First-principles data

DFT (PBEsol) gives the (100) surface of manganese aluminum in Pmma (slab thickness = 21.3 Å) a N(E) within ~0.2 eV of E_F of 0.681 states/eV per atom, a spin polarization near E_F of -34.26 % and a maximum site-projected spin moment of 2.737 μ_B.